Calculated properties

## SrHf4S8 in R-3m
DFT (r2SCAN) results
ε2^inter(3 eV): 9.3
ε2^inter(5 eV): 2.8

## PdCu2Au2 in Cmc21
DFT (r2SCAN) results
density of states at the Fermi energy: 0.32 per eV per atom

## LaRhBN in P4/nmm
DFT (r2SCAN) results
TCR at 300 K: 0.43 % per K
volume resistivity at 77 K: 2.0 uOhm cm
ρ_wire (8 nm, 300 K, best of three axes): 45 uOhm cm
current-weighted carrier mean free path ℓ (300 K): 13 nm
τ_Drude (300 K): 18 fs
κel at 300 K from the Wiedemann–Franz relation: 41 W/m-K

## Lu2TlC in P63/mmc
DFT (r2SCAN) results
shortest Lu–C distance: 2.41 angstrom
shortest Lu–Tl distance: 3.33 angstrom

## LiCu3Ti2O6 in C2/m
DFT (r2SCAN) results
volume per atom: 11.0 Å3/atom

## MnRhTe4 in P2/m
r2SCAN+rVV10 results
elastic shear modulus: 18.9 GPa
elastic modulus: 49.7 GPa
Poisson's ratio (μ): 0.32
density: 7.35 g/cm³
bulk modulus under hydrostatic loading: 42.4 GPa
elastic anisotropy (universal index): 1.3

## A15 Cr3Si
DFT (LDA) results
density of electronic states g(E) within roughly 0.4 eV on either side of the Fermi level: 0.687 states/eV per atom

## Li2VO2F in P-3m1, temperature: 300
Boltzmann equation in the hybrid HSE06 results
phonon ⟨Γ/ω⟩ at 300 K (HSE06, BTE): 5.10 %
coherence fraction κC/κL at 300 K (HSE06, BTE): 8.59 %

## BaCa6Mg in R-3m
DFT (r2SCAN) results
real part of the dielectric function at 633 nm: -9.0
imaginary part of the dielectric constant at a wavelength of 633 nm: 5.6

## HgBiP in R3m
PBEsol+D3(BJ) results
remark: doubtful: it includes the strain energy of another functional's geometry
ΔEf: 0.17 eV per atom

## Lu3BiMo2O12 in P2
r2SCAN+U results
ΔEf: -2.76 eV per atom

## BaHfS3 in Pm-3m
hybrid DFT (HSE06) results
theoretical smallest valence-to-conduction band separation at the same k-point: 1.87 eV
theoretical energy gap including spin-orbit interaction: 1.36 eV
theoretical smallest direct gap including spin–orbit coupling (SOC): 1.71 eV

## SrPd5In7 in Imm2
DFT (r2SCAN) results
EFG Vzz (Sr): 1.81 ×10²¹ V/m²
electric field gradient asymmetry η at the strontium nucleus: 0.86
modulus of the strontium nuclear quadrupole coupling e²Qq/h: 13.4 MHz
position of the highest-frequency peak in the strontium NQR spectrum: 2.09 MHz

## Ba2Pt6SiB in R-3m
DFT (r2SCAN) results
D(EF) with spin-orbit interaction: 0.34 per eV per atom

## PtBr2Cl6 in C2/c
r2SCAN+rVV10 results
EFG Vzz (Br): 130 ×10²¹ V/m²
electric field gradient asymmetry η at the bromine nucleus: 0.03
modulus of the bromine nuclear quadrupole coupling e²Qq/h: 970 MHz
position of the highest-frequency peak in the bromine NQR spectrum: 485 MHz

## NiRh2S4 in Fd-3m
DFT (r2SCAN) results
bulk modulus B0: 106 GPa

## SrCa2BiN in P4/mmm, C on N's site
r2SCAN+rVV10 with HSE06 band edges results
(0/-1) CTL above the VBM: 0.82 eV
(0/-1) CTL below the CBM: 0.01 eV

## K2Se2 in P-62m
r2SCAN+rVV10 shifted to the HSE06 gap results
theoretical onset–gap separation (E_onset − E_gap): 2.36 eV
direct absorption onset at α = 10 μm⁻¹: 4.43 eV
α at 589 nm (direct transitions only): 0.00 per μm
ideal solar conversion efficiency of a 0.5 micron thick PV cell without phonon-assisted absorption: 4.8 %

## MgZnTeSe in R3m
r2SCAN+rVV10 results
lattice thermal conductivity along the a axis at 300 K from the Boltzmann transport equation with r2SCAN: 14.99 W/m-K
b-axis κl at T = 300 K obtained by solving the BTE with the r²SCAN functional: 14.99 W/m-K
r2SCAN BTE lattice thermal conductivity along c at 300 K: 11.01 W/m-K
thermal-conductivity-weighted median phonon mean free path at 300 K from r2SCAN BTE calculations: 110.3 nm
average LTC at 300 K excluding isotope scattering, from r2SCAN Boltzmann transport calculations: 14.31 W/m-K
four-phonon contribution to the total scattering rate of heat-carrying phonons at 300 K (BTE, r2SCAN): 15.7 %

## Hf2ZrTaN in P4/mmm
DFT (r2SCAN) results
modulus of the zirconium nuclear quadrupole coupling e²Qq/h: 41.3 MHz
position of the highest-frequency peak in the zirconium NQR spectrum: 12.4 MHz
EFG Vzz (Ta): -4.74 ×10²¹ V/m²
electric field gradient asymmetry η at the tantalum nucleus: 0.00
modulus of the tantalum nuclear quadrupole coupling e²Qq/h: 363 MHz
position of the highest-frequency peak in the tantalum NQR spectrum: 77.8 MHz

## Zr3Co2Ga3 in Cmcm
DFT (r2SCAN) results
largest sphere-integrated spin magnetisation: 1.10 μB
energy of the lowest competing magnetic order relative to the lowest altermagnetic order: -52 meV per magnetic atom

## amorphous Al-Sr-La-O-N (cation ratio Al:Sr:La = 75:15:10, N/(N+O) = 0.36)
r2SCAN+rVV10 results
remark: a learned potential made the glass
harmonic cV at 500 K: 0.715 J/(g K)
harmonic cV at 600 K: 0.748 J/(g K)

## KNaOsCl6 in P312
r2SCAN+rVV10 results
in-plane (ab) hole effective mass: 11 m_e

## Ca2AgF6 in P-1
r2SCAN and HSE06 results
ωLO,max: 495 1/cm

## BaAs2O6 in C2/c, vacant As site, Wyckoff 4e, x = 0, y = 0.69, z = 0.25
hybrid DFT (HSE06) results
(+1/0) CTL above the VBM: 2.14 eV
(+1/0) CTL below the CBM: 2.86 eV
(0/-1) CTL above the VBM: 2.80 eV
(0/-1) CTL below the CBM: 2.20 eV
(-1/-2) CTL above the VBM: 2.84 eV
(-1/-2) CTL below the CBM: 2.16 eV

## IrAs3 in Im-3
revPBE+D3 results
second-order elastic constant C33: 281 GPa
second-order elastic constant C44: 85.1 GPa
second-order elastic constant C66: 85.1 GPa

## Ag5Cu in Pmmm
vdW-DF-cx results
remark: doubtful: it includes the strain energy of another functional's geometry
ΔEf: 0.05 eV per atom

## Mg2Ga in P-62c, (0001) surface, terminated by a half-occupied layer of Ga, with 3 Mg beneath
DFT (r2SCAN) results
E_vac − EF: 3.34 eV

## Ba5Sn2P6 in Pbam
r2SCAN+rVV10 results
average Bader volume of Ba: 27.7 Å3
average Bader volume of Sn: 23.0 Å3
average Bader volume of P: 35.1 Å3

## Co6Zn5Ge in P2/m
DFT (r2SCAN) results
EFG Vzz (Ge): -2.77 ×10²¹ V/m²
electric field gradient asymmetry η at the germanium nucleus: 0.02
modulus of the germanium nuclear quadrupole coupling e²Qq/h: 13.1 MHz
position of the highest-frequency peak in the germanium NQR spectrum: 2.19 MHz

## hexagonal Ru(10-11)/zinc-blende BN(110) stack
r2SCAN+rVV10 with HSE06 band edges results
remark: this method failed a lab check: a barrier's change between two metals on one substrate
n-type Schottky barrier: 3.12 eV
p-type Schottky barrier: 2.67 eV

## Hf5Te4 in I4/m
DFT (r2SCAN) results
bulk modulus B0: 83 GPa